- tetragonal TiTaVAl₅ (No. 123): PBEsol unit cell volume 122.7 Å³, number of atoms in the cell 8
- monoclinic NaCa₂Fe₂O₅ (No. 5): r2SCAN+U unit-cell volume 468.8 Å³, number of atoms in the cell 40
- CsEuMnO3 (Cmcm): r2SCAN+U cell volume V 469.7 Å³, number of atoms in the cell 24, volume per atom 19.57 Å³
- monoclinic SrZrSi₂O₇ (No. 14): r2SCAN unit-cell volume 589.2 Å³, number of atoms in the cell 44
- monoclinic PbSi₅Ge₆ (No. 8): LDA unit cell volume (Z = 2) 522.8 Å³
- tetragonal V₂Rh (No. 139): r2SCAN unit cell volume 80.46 Å³, number of atoms in the cell 6, volume per atom 13.41 Å³
- triclinic C₇H₆N₄S (No. 2): rVV10 cell volume V (Z = 2) 380.8 Å³
- Co3AgCu3 (I4mm): PBEsol volume of the unit cell 164.3 Å³, number of formula units Z 2
- half-Heusler ZrCoBi: r2SCAN+rVV10 cell volume 234.0 Å³, number of formula units Z 4
- C4SiGe5 (Cm): LDA volume of the conventional unit cell 259.1 Å³, number of atoms in the cell 20
- rhombohedral YScCO (No. 166): r2SCAN unit cell volume (hexagonal axes) 372.1 Å³, number of atoms in the cell 24
- RbNa2SbO4 (I222): PBEsol volume of the conventional unit cell (Z = 2) 272.6 Å³
- orthorhombic CuTaF₈ (No. 71): r2SCAN+rVV10 unit-cell volume (Z = 2) 255.6 Å³, volume per atom 12.78 Å³
- trigonal HgMg₂S₂Te (No. 156): r2SCAN unit cell volume (Z = 2) 322.4 Å³
- monoclinic SiAsPO₇ (No. 4): PBE cell volume V 208.9 Å³, number of formula units Z 2, volume per atom 10.44 Å³
- monoclinic Rb₂BaThS₄ (No. 10): PET-OMat-S+D3(BJ) (machine-learned potential) unit cell volume 252.3 Å³, number of atoms in the cell 8
- rhombohedral PbIn₂ZrO₆ (No. 155): r2SCAN unit-cell volume (hexagonal axes) 407.5 Å³, number of formula units Z 3
- orthorhombic calcium zirconium oxide: r2SCAN0 volume of the unit cell 254.6 Å³, number of formula units Z 4, volume per atom 12.73 Å³
- trigonal LiYbAu₂P₂ (No. 164): PET-OMat-S (machine-learned potential) conventional cell volume (6 atoms) 110.2 Å³, volume per atom 18.36 Å³
- trigonal InGa₅PAs₅ (No. 156): r2SCANh+SOC cell volume V (12 atoms) 277.0 Å³, volume per atom 23.08 Å³
- orthorhombic CaCd₃(OH)S₃Cl (No. 26): HSE06+D3 unit cell volume 845.6 Å³, number of formula units Z 4, volume per atom 21.14 Å³
- half-Heusler DyNiSb: BEEF-vdW cell volume V 260.0 Å³, number of formula units Z 4
- hexagonal Mg₃La₃Pd₂In (No. 189): SevenNet-l3i5 (machine-learned potential) cell volume V 230.4 Å³, number of formula units Z 1, volume per atom 25.60 Å³
- monoclinic La₃Ag₄Sn₂Ge₂ (No. 12): r2SCAN unit-cell volume (22 atoms) 521.8 Å³, volume per atom 23.72 Å³
- orthorhombic TiCoPtAl (No. 47): MACE-MPA-0 (machine-learned potential) unit-cell volume (4 atoms) 55.40 Å³, volume per atom 13.85 Å³
- rhombohedral LuSF (No. 166): PBEsol cell volume V (hexagonal axes, Z = 6) 322.7 Å³
- orthorhombic Sc(SO₄)Br (No. 62): r2SCAN+rVV10 unit-cell volume (28 atoms) 460.9 Å³, volume per atom 16.46 Å³
- rhombohedral Nb₅C₄N (No. 166): r2SCAN unit cell volume (hexagonal axes, Z = 3) 334.9 Å³
- orthorhombic copper aluminum telluride (No. 31): WC unit-cell volume 220.9 Å³, number of atoms in the cell 8
- monoclinic SnSi₂Ge₃ (No. 8): LDA unit-cell volume 272.0 Å³, number of formula units Z 2, volume per atom 22.67 Å³
- hexagonal La₃AlN (No. 194): r2SCAN unit-cell volume (Z = 6) 798.6 Å³, volume per atom 26.62 Å³
- Ag4Si2SeSTe4 (Cm): r2SCAN volume of the conventional unit cell 662.5 Å³, number of formula units Z 2